First-principles data

- MgZnTiGeN4 (space group I-4): r²SCAN computed band gap 3.16 eV
- monoclinic Tl$_3$Ce$_2$PuS$_6$ (space group #12): HSE computed band gap 2.52 eV
- monoclinic LiBeN (space group #14): r²SCAN computed band gap 3.25 eV
- UTe₂Br₂ (space group C2/m, No. 12): HSE computed band gap 0.90 eV
- tetragonal Sc$_2$Ti$_2$PSb (space group #107): r2SCAN+rVV10 computed band gap 0.00 eV
- orthorhombic DyOsB$_4$ (space group #55): r²SCAN (remark: 4f levels left out) computed band gap 0.00 eV
- orthorhombic NaS (disodium disulfide) (space group #71): PBEsol+D3 computed band gap 0.76 eV
- cubic WNi$_{12}$Ge$_3$ (space group #229): GGA-PBEsol computed band gap 0.00 eV
- tetragonal CaMgZnSi$_2$ (space group #119), using the CaAgZnSi$_2$ cell parameters: mBEEF computed band gap 0.00 eV
- monoclinic Sc$_3$In$_2$YN$_6$ (space group #10): DD-PBE0 computed band gap 1.43 eV
- rhombohedral Li$_2$PbGeCl$_6$ (space group #146): WC computed band gap 3.69 eV
- orthorhombic K$_2$TlI$_3$ (space group #71): r2SCAN+rVV10 computed band gap 3.64 eV
- AlScLi₂S₄ (space group Imma, No. 74): r²SCAN computed band gap 2.15 eV
- monoclinic Ag$_3$Cl$_8$ (space group #12): r2SCAN+rVV10 computed band gap 0.00 eV
- orthorhombic YSeCl (space group #59), using the YSCl cell parameters: MN15 computed band gap 4.37 eV
- TiAgAl3 (space group P3m1), at 10 GPa: WC computed band gap 0.00 eV
- monoclinic Cu$_3$F$_8$ (space group #14): HSE computed band gap 2.46 eV
- trigonal BaCd$_2$F$_6$ (space group #162): HSE computed band gap 6.23 eV
- K2PoTeO6 (space group Fm-3m): HSE computed band gap 2.01 eV
- rhombohedral Bi$_2$S$_3$ (bismuth sulphide) (space group #167): LC-ωPBE computed band gap 5.87 eV [lab value: Bi2S3 (orthorhombic, Pnma): band gap = 1.3 eV]
- PrTaO4 (space group P21/c): HSE (remark: 4f levels left out) computed band gap 5.18 eV
- orthorhombic Na$_2$O (sodium monoxide) (space group #62): HSE computed band gap 3.37 eV
- K3CaHAs2O8 (space group C2/m): r²SCAN computed band gap 4.82 eV
- cubic ZrPtCuAl (space group #216): GGA-PBEsol computed band gap 0.00 eV